First-principles data

crystal & symmetry & system & functional & electronic heat capacity coefficient [mJ/(mol K²)] \\
\hline
Co4AuSn5 & P4/mmm & - & PBEsol+DMFT & 40.10 \\
NiSbAs & P21/c & - & PBEsol+DMFT & 3.468 \\
TiFe6Ge4Si2 & P6/mmm & - & PBEsol+DMFT & 153.4 \\
Sc$_4$RuCo & P4/mmm & +1% biaxial strain parallel to (001) & PBEsol+DMFT & 18.558 \\
Ca$_2$NbO$_3$ & C2/m & - & PBEsol+DMFT & 4.398 \\
RuRh(0001) slab & P$\bar{3}$m1 & 17.1 Å thick layer & PBEsol+DMFT & 5.942 \\
MoPt$_2$ & I4/mmm & - & PBEsol+DMFT & 4.746 \\
Nb$_2$MnFeIr$_2$Al$_2$ & P$\bar{4}$m2 & - & PBEsol+DMFT & 35.080 \\
Ta$_3$Nb$_2$Au & P4/mmm & - & PBEsol+DMFT & 12.960 \\
ScTaMoIr & F$\bar{4}$3m & in the TiTaMoIr lattice & PBEsol+DMFT & 13.560 \\
CoNi2Cu & R-3m & - & PBEsol+DMFT & 51.92 \\
Sc3Rh2Pt & P4/mmm & - & PBEsol+DMFT & 8.478 \\
YRhAuAg & Pmmm & - & PBEsol+DMFT & 1.140 \\
Co$_4$Cu$_5$ & I4/mmm & - & PBEsol+DMFT & 135.27 \\
MnNi3Te3Se & R3m & - & PBEsol+DMFT & 11.656 \\
Y$_3$NiAl$_3$Ge$_2$ & P$\bar{6}$2m & - & PBEsol+DMFT & 9.711 \\
TaNbCo2Al4 & P-4m2 & - & PBEsol+DMFT & 16.240 \\
IrCo$_8$ & I4/mmm & at 12 gigapascals & PBEsol+DMFT & 72.486 \\
CaLaCo4P4 & P4/mmm & - & PBEsol+DMFT & 52.21 \\
Sc3TiO & Pm-3m & on the lattice of Sc3SnO & PBEsol+DMFT & 30.730 \\
TaNbS4 & P2/m & - & PBEsol+DMFT & 7.230 \\
LaPd4Zn & Cmmm & - & PBEsol+DMFT & 4.686 \\
HfTa$_4$Mo & Amm2 & - & PBEsol+DMFT & 20.538 \\
VIr & Pm$\bar{3}$m & - & PBEsol+DMFT & 22.30 \\